DFT results

## B20 GaPd
PBE results
lattice parameter a: 4.961 angstrom
experiment: a = 4.89 Å (FeSi type)

## tetragonal Al₂SiTe (I4̄2d), at 600 K
r²SCAN+rVV10 results
lattice thermal conductivity along the a axis within a single 100 nm grain: 3.8 W/m-K
lattice thermal conductivity κ_L of an individual 100 nm crystallite along the b axis: 3.8 W/m-K
grain-interior phonon thermal conductivity parallel to c at 100 nm grain size: 3.3 W/m-K

## rhombohedral Cr₃FeMo₂ (R3̄m), +1.5% uniaxial strain along [11-20]
HSE06 results
DOS within ~0.2 eV of E_F: 0.700 states/eV per atom
E_strain: 1.750 meV/atom
uniaxial stress (tension positive): 3.111 GPa

## BaIrSi2 (C2221)
r²SCAN results
g(E_F): 0.38 per eV per atom

## tetragonal CaCuMg₃₀O₃₂ (P4/mmm)
r²SCAN+U results
occupation n_3d per Cu atom: 9.2
barycentre of the filled part of the Cu 3d band referenced to the valence band edge E_v: -3.50 eV
occupation n_2p per O atom: 5.5
barycentre of the filled part of the O 2p band referenced to the valence band edge E_v: -2.55 eV

## tetragonal Al₅Ir₄Rh (P4/m)
PBEsol results
min. optical phonon freq. at Γ (imag. as negative): 107.7 1/cm
phonon-limited basal-plane resistivity at room temperature: 5.455 micro-ohm cm
c-axis ρ_e-ph at room temperature: 6.376 micro-ohm cm
λ_ep: 0.130
electron mean free path (EMFP) at room temperature: 65.56 nm

## half-Heusler YPdSb (F-43m), (111) surface, ending in half a plane of Y over Sb, from the bulk band edges
r²SCAN results
surface electron affinity: 1.8 eV

## hexagonal Al₅CuY₃(101̄0) (P6̄2m), 18.1 Å film
PBEsol results
surface energy γ: 1.4 J/m^2

## tetragonal Al₂AsCuSe₂ (I4̄m2)
HSE06 + spin-orbit coupling results
undoped electrical conductivity over relaxation time along the a axis at 900 K: 0.00010 ×10¹⁸ per Ω m s
σ_c/τ (undoped, 900 K): 4.1e-05 ×10¹⁸ per Ω m s

## LiHoO2 (P21/c)
r²SCAN results
electronic contribution to the dielectric constant: 3.48
lattice contribution to the static dielectric constant: 8.93
optical index n: 1.87
Δn: 0.031
reflectivity below the band gap: 0.091
clamped-ion polarisability: 5.48 Å³ per formula unit

## cubic K₂O₃Pb₂ (I2₁3)
r²SCAN results
theoretical minimum vertical band gap in the presence of SOC: 1.41 eV

## monoclinic C₃N₆Y₂ (C2/m)
PBEsol results
min. optical phonon freq. at Γ (imag. as negative): 108.9 1/cm
average electronic part of the relative permittivity: 4.645
long-wavelength refractive index n_∞ averaged over polarisation directions: 2.155

## InAs (110)/AgAlTe₂ (110)
r²SCAN+rVV10 results
remark: not checked against measurements
band offset VBM(InAs) − VBM(AgAlTe₂): 0.05 eV
band offset CBM(InAs) − CBM(AgAlTe₂): -1.50 eV

## Sr2CaMoO6 (P21/c), (111) surface
r²SCAN results
surface energy γ: 1.0 J/m^2

## tetragonal Ga₅Ti₂ (P4/mbm)
r²SCAN results
V/N: 16 A^3/atom

## KTl2WF6 (P21/c)
r²SCAN+U results
W-projected spin moment magnitude from a calculation with spin-orbit coupling: 1.49 μ_B
total spin magnetic moment with spin-orbit coupling: 2.96 μB per formula unit